DFT results

| Compound | Symmetry | measured | Functional | Remark | Result |
|---|---|---|---|---|---|
| BaI2 | P-62m, no. 189 | - | r2SCAN and r2SCAN+rVV10 | signs depend on the cell's orientation | electronic contribution to the Pockels coefficient r11 0.27 pm/V |
| spinel MgV2O4 | Fd-3m | density = 4.246 g/cm³ (spinel, X-ray density) | r²SCAN | - | ρ 4.27 g/cm³; E_hull (compound itself excluded from the hull) -20 meV per atom; cohesion energy 5.97 eV/atom |
| Mg4In3 | P63/m, no. 176 | - | TM | doubtful: it includes the strain energy of another functional's geometry | heat of formation -0.1 eV/atom |
| TlI | Cmcm, no. 63 | band gap = 2.8 eV | HSE06 | - | calculated E_gap 2.6 eV |